Simulation summary

[r2SCAN+U] U3MnK2O11 (R-3c, no. 167): CV,m at 50 K = 71 J/(mol K), CV,m at 100 K = 177 J/(mol K), CV,m at 200 K = 294 J/(mol K), CV,m at 298 K = 348 J/(mol K), CV,m at 600 K = 401 J/(mol K), CV,m at 1000 K = 415 J/(mol K)
[r²SCAN] AlMg2CuSe4 (I-42m, no. 121): CV,m at 50 K = 60.0 J/(mol K), CV,m at 100 K = 116.0 J/(mol K), CV,m at 200 K = 167.2 J/(mol K), CV,m at 298 K = 183.2 J/(mol K), CV,m at 600 K = 195.2 J/(mol K), CV,m at 1000 K = 197.6 J/(mol K)
[r2SCAN+rVV10] nickel phosphorus triselenide (NiPSe3) (C2/m, no. 12): CV,m at 50 K = 36.0 J/(mol K), CV,m at 100 K = 75.0 J/(mol K), CV,m at 200 K = 103.5 J/(mol K), CV,m at 298 K = 113.5 J/(mol K), CV,m at 600 K = 121.5 J/(mol K), CV,m at 1000 K = 123.5 J/(mol K)
[r²SCAN] PZT 75/25 (Pb4Zr3TiO12) (P1, no. 1): CV,m at 50 K = 110 J/(mol K), CV,m at 100 K = 218 J/(mol K), CV,m at 200 K = 352 J/(mol K), CV,m at 298 K = 414 J/(mol K), CV,m at 600 K = 474 J/(mol K), CV,m at 1000 K = 490 J/(mol K)
[r²SCAN] TaAgBa2O6 (Fm-3m, no. 225): CV,m at 50 K = 51 J/(mol K), CV,m at 100 K = 115 J/(mol K), CV,m at 200 K = 181 J/(mol K), CV,m at 298 K = 210 J/(mol K), CV,m at 600 K = 238 J/(mol K), CV,m at 1000 K = 245 J/(mol K)
[r²SCAN] ZnCdSr2O2S2 (P3m1, no. 156): CV,m at 50 K = 52.8 J/(mol K), CV,m at 100 K = 107.2 J/(mol K), CV,m at 200 K = 159.2 J/(mol K), CV,m at 298 K = 178.4 J/(mol K), CV,m at 600 K = 193.6 J/(mol K), CV,m at 1000 K = 197.6 J/(mol K)
[r²SCAN] double perovskite NbHoSr2O6: CV,m at 50 K = 42 J/(mol K), CV,m at 100 K = 102 J/(mol K), CV,m at 200 K = 172 J/(mol K), CV,m at 298 K = 205 J/(mol K), CV,m at 600 K = 236 J/(mol K), CV,m at 1000 K = 244 J/(mol K)
[r²SCAN] K2B2S7 (C2/c): CV,m at 50 K = 63 J/(mol K), CV,m at 100 K = 122 J/(mol K), CV,m at 200 K = 187 J/(mol K), CV,m at 298 K = 221 J/(mol K), CV,m at 600 K = 257 J/(mol K), CV,m at 1000 K = 268 J/(mol K)
[r²SCAN] Cu2SrS2 (Pnma, no. 62): CV,m at 50 K = 42.0 J/(mol K), CV,m at 100 K = 81.5 J/(mol K), CV,m at 200 K = 109.5 J/(mol K), CV,m at 298 K = 117.5 J/(mol K), CV,m at 600 K = 123.0 J/(mol K), CV,m at 1000 K = 124.0 J/(mol K)
[r²SCAN] mercury(II) molybdate (HgMoO4) (C2/c, no. 15): CV,m at 50 K = 31.2 J/(mol K), CV,m at 100 K = 60.6 J/(mol K), CV,m at 200 K = 94.8 J/(mol K), CV,m at 298 K = 114.0 J/(mol K), CV,m at 600 K = 137.4 J/(mol K), CV,m at 1000 K = 144.6 J/(mol K)
[r2SCAN+rVV10] indium(III) selenide (In2Se3) (R-3c, no. 167): CV,m at 50 K = 51.5 J/(mol K), CV,m at 100 K = 93.0 J/(mol K), CV,m at 200 K = 115.0 J/(mol K), CV,m at 298 K = 120.0 J/(mol K), CV,m at 600 K = 123.5 J/(mol K), CV,m at 1000 K = 124.5 J/(mol K) [lab value: In2Se3 (α): heat capacity = 124.1 J/(mol K) (298.15 K, mean of several calorimetric measurements)]
[r²SCAN] IrKCs2O6 (Fm-3m, no. 225): CV,m at 50 K = 78 J/(mol K), CV,m at 100 K = 125 J/(mol K), CV,m at 200 K = 174 J/(mol K), CV,m at 298 K = 203 J/(mol K), CV,m at 600 K = 234 J/(mol K), CV,m at 1000 K = 244 J/(mol K)
[r²SCAN] CrNdGe3 (P63/mmc, no. 194): CV,m at 50 K = 40.0 J/(mol K), CV,m at 100 K = 83.5 J/(mol K), CV,m at 200 K = 111.0 J/(mol K), CV,m at 298 K = 118.5 J/(mol K), CV,m at 600 K = 123.0 J/(mol K), CV,m at 1000 K = 124.0 J/(mol K)
[r2SCAN+rVV10] AuSe2O5 (C2/c, no. 15): CV,m at 50 K = 40.8 J/(mol K), CV,m at 100 K = 77.6 J/(mol K), CV,m at 200 K = 128.0 J/(mol K), CV,m at 298 K = 155.2 J/(mol K), CV,m at 600 K = 185.6 J/(mol K), CV,m at 1000 K = 194.4 J/(mol K)
[r²SCAN] Al12CoFe (Amm2, no. 38): CV,m at 50 K = 41 J/(mol K), CV,m at 100 K = 144 J/(mol K), CV,m at 200 K = 265 J/(mol K), CV,m at 298 K = 305 J/(mol K), CV,m at 600 K = 337 J/(mol K), CV,m at 1000 K = 344 J/(mol K)
[r²SCAN] BaSi7N10 (Pc, no. 7): CV,m at 50 K = 27 J/(mol K), CV,m at 100 K = 74 J/(mol K), CV,m at 200 K = 175 J/(mol K), CV,m at 298 K = 252 J/(mol K), CV,m at 600 K = 373 J/(mol K), CV,m at 1000 K = 418 J/(mol K)
[r²SCAN] Ga3Ni20B6 (Fm-3m, no. 225): CV,m at 50 K = 93 J/(mol K), CV,m at 100 K = 302 J/(mol K), CV,m at 200 K = 525 J/(mol K), CV,m at 298 K = 615 J/(mol K), CV,m at 600 K = 693 J/(mol K), CV,m at 1000 K = 710 J/(mol K)
[r²SCAN] Pt4ZrHf2Sb4 (I-42m, no. 121): CV,m at 50 K = 99 J/(mol K), CV,m at 100 K = 198 J/(mol K), CV,m at 200 K = 251 J/(mol K), CV,m at 298 K = 264 J/(mol K), CV,m at 600 K = 272 J/(mol K), CV,m at 1000 K = 274 J/(mol K)
[r²SCAN] aluminium fluoride (AlF3) (Im-3, no. 204): CV,m at 50 K = 6.4 J/(mol K), CV,m at 100 K = 25.6 J/(mol K), CV,m at 200 K = 56.8 J/(mol K), CV,m at 298 K = 74.0 J/(mol K), CV,m at 600 K = 91.6 J/(mol K), CV,m at 1000 K = 96.8 J/(mol K) [lab value: AlF3 (R-3c): heat capacity = 75.1 J/(mol K) (298 K)]
[r²SCAN] molybdenum(VI) oxide (MoO3) (P63/m, no. 176): CV,m at 50 K = 12.8 J/(mol K), CV,m at 100 K = 33.2 J/(mol K), CV,m at 200 K = 58.4 J/(mol K), CV,m at 298 K = 72.0 J/(mol K), CV,m at 600 K = 89.6 J/(mol K), CV,m at 1000 K = 95.6 J/(mol K) [lab value: MoO3 (orthorhombic, Pnma): heat capacity = 75 J/(mol K) (298 K)]
[r²SCAN] MoScO4F (C2/m, no. 12): CV,m at 50 K = 28.0 J/(mol K), CV,m at 100 K = 63.7 J/(mol K), CV,m at 200 K = 109.2 J/(mol K), CV,m at 298 K = 132.3 J/(mol K), CV,m at 600 K = 159.6 J/(mol K), CV,m at 1000 K = 168.7 J/(mol K)
[r2SCAN+rVV10] Mg3SnTe4 (P2/c): CV,m at 50 K = 95.2 J/(mol K), CV,m at 100 K = 156.0 J/(mol K), CV,m at 200 K = 186.4 J/(mol K), CV,m at 298 K = 193.6 J/(mol K), CV,m at 600 K = 197.6 J/(mol K), CV,m at 1000 K = 199.2 J/(mol K)
[r2SCAN+rVV10] Ca3SbP (Pmmn): CV,m at 50 K = 38.5 J/(mol K), CV,m at 100 K = 80.5 J/(mol K), CV,m at 200 K = 110.0 J/(mol K), CV,m at 298 K = 117.5 J/(mol K), CV,m at 600 K = 123.0 J/(mol K), CV,m at 1000 K = 124.0 J/(mol K)
[r²SCAN] GaZn2CuSe4 (R3m, no. 160): CV,m at 50 K = 76.0 J/(mol K), CV,m at 100 K = 139.2 J/(mol K), CV,m at 200 K = 180.0 J/(mol K), CV,m at 298 K = 190.4 J/(mol K), CV,m at 600 K = 196.8 J/(mol K), CV,m at 1000 K = 198.4 J/(mol K)
[r²SCAN] PbSbO2Cl (Cmcm): CV,m at 50 K = 40.0 J/(mol K), CV,m at 100 K = 69.0 J/(mol K), CV,m at 200 K = 97.5 J/(mol K), CV,m at 298 K = 109.5 J/(mol K), CV,m at 600 K = 120.5 J/(mol K), CV,m at 1000 K = 123.0 J/(mol K)
[r²SCAN] CuSbF7 (Imma, no. 74): CV,m at 50 K = 49.5 J/(mol K), CV,m at 100 K = 98.1 J/(mol K), CV,m at 200 K = 155.7 J/(mol K), CV,m at 298 K = 183.6 J/(mol K), CV,m at 600 K = 211.5 J/(mol K), CV,m at 1000 K = 219.6 J/(mol K)
[r²SCAN] rosiaite (lead metaantimonate) (PbSb2O6): CV,m at 50 K = 37.8 J/(mol K), CV,m at 100 K = 74.7 J/(mol K), CV,m at 200 K = 133.2 J/(mol K), CV,m at 298 K = 169.2 J/(mol K), CV,m at 600 K = 207.0 J/(mol K), CV,m at 1000 K = 217.8 J/(mol K)
[r2SCAN+U] FeMg2AsO6 (R3, no. 146): CV,m at 50 K = 10 J/(mol K), CV,m at 100 K = 50 J/(mol K), CV,m at 200 K = 132 J/(mol K), CV,m at 298 K = 180 J/(mol K), CV,m at 600 K = 228 J/(mol K), CV,m at 1000 K = 241 J/(mol K)
[r²SCAN] RhMnTiGe (F-43m, no. 216): CV,m at 50 K = 12.8 J/(mol K), CV,m at 100 K = 48.0 J/(mol K), CV,m at 200 K = 80.8 J/(mol K), CV,m at 298 K = 90.4 J/(mol K), CV,m at 600 K = 97.2 J/(mol K), CV,m at 1000 K = 98.8 J/(mol K)
[r²SCAN] VCu3Se2S2 (Cmm2, no. 35): CV,m at 50 K = 49.6 J/(mol K), CV,m at 100 K = 108.8 J/(mol K), CV,m at 200 K = 162.4 J/(mol K), CV,m at 298 K = 180.8 J/(mol K), CV,m at 600 K = 194.4 J/(mol K), CV,m at 1000 K = 197.6 J/(mol K)
[r²SCAN] Rb2NaRhF6 (Fm-3m): CV,m at 50 K = 64 J/(mol K), CV,m at 100 K = 131 J/(mol K), CV,m at 200 K = 193 J/(mol K), CV,m at 298 K = 218 J/(mol K), CV,m at 600 K = 240 J/(mol K), CV,m at 1000 K = 246 J/(mol K)
[r2SCAN+rVV10] Nb2Cs5S4Br9 (Immm, no. 71): CV,m at 50 K = 250 J/(mol K), CV,m at 100 K = 370 J/(mol K), CV,m at 200 K = 448 J/(mol K), CV,m at 298 K = 472 J/(mol K), CV,m at 600 K = 492 J/(mol K), CV,m at 1000 K = 496 J/(mol K)